Simulation summary

DFT-r2SCAN predicts that Zr5CoPt2 (space group Pbam) has a R(450 nm) of 51 %, a R(550 nm) of 54 %, a R(633 nm) of 56 % and a R(650 nm) of 57 %. DFT-r2SCAN gives La3NiRh2In2Sn (space group Amm2) a R(450 nm) of 51 %, a R(550 nm) of 55 %, a R(633 nm) of 55 % and a R(650 nm) of 56 %. DFT-r2SCAN predicts that orthorhombic Zr4C2P (space group Cmcm) has a R(450 nm) of 41 %, a R(550 nm) of 40 %, a R(633 nm) of 44 % and a R(650 nm) of 45 %. DFT-r2SCAN gives rhombohedral ScMg2Zn9 (space group R-3m) a R(450 nm) of 66 %, a R(550 nm) of 66 %, a R(633 nm) of 62 % and a R(650 nm) of 62 %. DFT-r2SCAN predicts that Ba2AuGa2 (space group C2/c) has a R(450 nm) of 48 %, a R(550 nm) of 48 %, a R(633 nm) of 51 % and a R(650 nm) of 51 %. DFT-r2SCAN predicts that La3Cu2Ag2 (space group C2/m) has a R(450 nm) of 44 %, a R(550 nm) of 54 %, a R(633 nm) of 65 % and a R(650 nm) of 66 %. DFT-r2SCAN gives monoclinic Au5Al (space group C2/m) a R(450 nm) of 52 %, a R(550 nm) of 69 %, a R(633 nm) of 77 % and a R(650 nm) of 79 %.